formula	space group	functional	E<sub>form</sub> [eV per atom]
cubic inverse perovskite Ba<sub>3</sub>SbN	-	r2SCAN+rVV10	-1.07
TiNbSn<sub>2</sub>	No. 194	r2SCAN	0.02
Sr<sub>3</sub>MgZn	No. 63	r2SCAN	-0.05
YCuSn	P4/nmm	r2SCAN	-0.63